DFT results

crystal; symmetry; theory; result; experiment
Rb8LaFe; No. 69; r2SCAN; "density 2.00 g/cm3; E_compound − E_competing phases 105 meV/atom; crystal binding energy relative to isolated atoms 1.35 eV/atom; total DOS at the Fermi energy 0.75 per eV per atom"; -
CrSBr; No. 216; r²SCAN+rVV10; "density 4.13 g/cm3; E_compound − E_competing phases 34 meV/atom; crystal binding energy relative to isolated atoms 3.80 eV/atom"; CrSBr (Pmmn): density 4.148 g/cm³ (single crystal, 100 K, X-ray density, single-crystal X-ray diffraction)
Ca3PCl3; No. 221; PBE; "density 2.30 g/cm3; E_compound − E_competing phases -33 meV/atom; crystal binding energy relative to isolated atoms 3.98 eV/atom"; -
RhSi3As3; No. 8; r²SCAN+rVV10; "density 5.32 g/cm3; E_compound − E_competing phases -14 meV/atom; crystal binding energy relative to isolated atoms 4.55 eV/atom"; -